Simulation summary

r2SCAN+rVV10+SOC predicts that ZrTiSeTe3 (space group P3m1, #156) has a calculated energy gap of 0.00 eV.
r²SCAN gives CuY2RbS4 (space group Cmcm, #63) an occupied S 3p band center relative to the valence band maximum of -2.97 eV.
r2SCAN+U gives CrFeTlF6 (space group Cc, #9) an electron effective mass along a direction 25° from [100] of 5.4 m_e, a b-axis electron effective mass of 6.0 m_e and an effective electron mass m*e (∥ [101]) of 7.5 m_e.
r2SCAN+U gives NiAg2F5 (space group Pbam, #55) an electron occupation of the 4d subshell per silver atom of 9.6, a centroid of the occupied Ag 4d PDOS (EF = 0) of -1.63 eV, an electron occupation of the 3d subshell per nickel atom of 8.1, a centroid of the occupied Ni 3d PDOS (EF = 0) of -2.22 eV, an electron occupation of the 2p subshell per fluorine atom of 5.7 and a centroid of the occupied F 2p PDOS (EF = 0) of -3.63 eV.
r²SCAN gives the MgLaGe(100) surface (space group P4/nmm, #129) (MgLaGe-terminated, with MgLaGe beneath) a specific surface energy of 1.08 J/m2.
r²SCAN predicts that the InAs–a-HfTiO4 interface (remark: a learned potential made the glass; this method failed its lab check) has a ρ (insulator) of 6.182 g cm⁻³ and a relative permittivity of the insulating film at optical frequencies of 4.397.
r²SCAN predicts that CuAsF7 (space group Imma, #74) has a net magnetization of 0.00 Bohr magnetons per atom.
DFT-LDA predicts that Na2Ni3 (space group C2/m) has a calculated energy gap of 0.00 eV.
mBEEF predicts that ZrSc2CdO (space group P4/mmm, #123) (at the lattice parameters of MgSc2ZrO) has a mean density of states in a window of roughly ±0.2 eV centred on EF of 0.599 states/eV per atom.
r²SCAN gives CrZrP (space group P4/nmm, #129) a Zr 4d projected DOS at the Fermi level (states/eV per Zr atom) of 0.63, a Cr 3d projected DOS at the Fermi level (states/eV per Cr atom) of 0.57 and a P 3p projected DOS at the Fermi level (states/eV per P atom) of 0.097.
GGA-PBEsol predicts that Zr5Sc (space group Cm, #8) has a lowest zone-center optical phonon frequency (negative if imaginary) of 86.12 cm^-1.
r2SCAN with spin–orbit coupling predicts that electrons in BaTiV2O8 (space group C2/m) has a Seebeck coefficient at 900 K and a carrier concentration of 1e+18 cm⁻³ of -680 μV/K, a Seebeck coefficient at 900 K and a carrier concentration of 1e+19 cm⁻³ of -482 μV/K, a Seebeck coefficient at 900 K and a carrier concentration of 1e+20 cm⁻³ of -286 μV/K and a Seebeck coefficient at 900 K and a carrier concentration of 1e+21 cm⁻³ of -105 μV/K.
r²SCAN predicts that Au2CaSi2 (space group I4/mmm, #139) has a bulk modulus B of 105 GPa.
r2SCAN+rVV10 predicts that ZrMoO5 (space group Pnma) has a formation enthalpy of -2.76 eV per atom.
r2SCAN+U predicts that Co2ZnNaF8 (space group Cmmm, #65) has a distance to the convex hull of 29 meV atom⁻¹ and a ρ_calc of 4.19 g cm⁻³.
HISS gives InCdCo4Ge4 (space group C2/m, #12) an atomic volume of 14.5 Å³ per atom.
GGA-PBEsol predicts that NbLaBa2O6 (space group I4/m, #87) (under uniaxial strain of -0.8% in the [100] direction) has a strain energy of 0.385 meV atom⁻¹ and a uniaxial stress σ (positive in tension) of -0.976 GPa.
r²SCAN predicts that VPd3 (space group Pm-3m) has an upper limit of the phonon spectrum of 247 cm^-1, a phonon band centre of 149 cm^-1, a ΘD from the first moment of the phonon DOS of 286 K, a largest frequency gap in the phonon band structure of 0 cm^-1, a zero-point energy of 27.8 meV atom⁻¹ and a specific heat capacity at constant volume cV (T = 298 K) of 0.257 J/(g K).
r2SCAN+D4 gives HgZn7P8Se8S16 (space group C2) a ρ_calc of 3.96 g cm⁻³ and an energy above the lowest-energy combination of other phases of 17 meV atom⁻¹.
HSE predicts that MnPbLi2Cl6 (space group R-3, #148) has a stiffness matrix element C44 of 12.42 GPa, a maximum local spin moment of 4.621 Bohr magnetons, a ν (Hill average) of 0.314, an aggregate compressional wave velocity VP of 3.674 km/s, an isotropic aggregate VS of 1.914 km/s and a Debye temperature ΘD from the average sound velocity of 219.8 K.
r2SCAN+rVV10 gives Cd2Rb2Te2Se (space group C2/m, #12) an atomic volume of 35.8 Å³ per atom.
GGA-PBEsol predicts that IrMo3Zr2 (space group R-3m, #166) (shear strain of +1.5% between the [11-20] and [1-100] directions) has a lowest zone-center optical phonon frequency (negative if imaginary) of 106.5 cm^-1.
r²SCAN predicts that Pt2LaCa (space group Amm2, #38) has a phonon energy at 50% accumulation of the 77 K electrical resistivity of 9.2 meV.
r²SCAN gives AlPd5Y3 (space group Imma, #74) a ρλ along the worst axis of 21.6 ×10⁻¹⁶ Ω m².
r²SCAN gives Sc4Co3Pd (space group P4/mmm) a Fermi-level density of states of 0.36 per eV per atom.
r2SCAN+rVV10 predicts that SnNa3K3Br8 (space group R-3m, #166) has a formation enthalpy of -1.66 eV per atom.
r2SCAN+rVV10 with HSE06 band edges gives a tetragonal AlGaAs2(001) [zincblende (100)]/orthorhombic RuP2(101) stack a valence band lineup (AlGaAs2 measured from RuP2) of -0.381 eV and a conduction band lineup (AlGaAs2 measured from RuP2) of 0.323 eV.
r2SCAN+rVV10 predicts that CdSb2F8 (space group C2/m) has a distance to the convex hull of 24 meV atom⁻¹, a cohesive energy of 3.77 eV per atom, a ρ_calc of 5.04 g cm⁻³ and a spin-orbit-corrected formation energy per atom of -2.481 eV per atom.
r2SCAN+rVV10 predicts that the BiCaS2F(001) surface (space group P4/nmm, #129) (S-terminated, with Bi beneath) has a shift of the outer S atoms toward the vacuum, relative to the slab midplane of -0.07 Å.
r2SCAN+rVV10 predicts that C10H10N4O3 (space group C2, #5) has a nearest-neighbour spacing d(C–C) of 1.38 Å.
r²SCAN predicts that NiTaHfP (space group P21/m, #11) has a DOS at EF with SOC of 0.64 per eV per atom and a cohesive energy with SOC of 6.26 eV per atom.
HSE predicts that the V2CaO4(001) surface (space group C2221, #20) (O-terminated, with V beneath, from the bulk band edges) has a surface electron affinity of 2.34 eV.